Simulation summary

compound	symmetry	system	theory	surface ionisation energy [eV]
rhombohedral MnC2O6	R-3	2D form, 1L	HISS	9.8
tetragonal BaCdBiF(100) surface	P4/nmm	t_film = 6.9 Å	PBEsol	3.0
triclinic C18H36La2O18S6(1-11) surface	P-1	outermost layer HO (out of CH3O2S), subsurface 2 H, C, CH, O, HOS, CO, CH2OS (out of CH3O2S) and H, from the bulk band edges	HSE06	6.4
AgMg2InTe4	I-42m	(110) surface, ending in AgInTe2 over Mg2Te2, from the bulk band edges	HSE06	6.0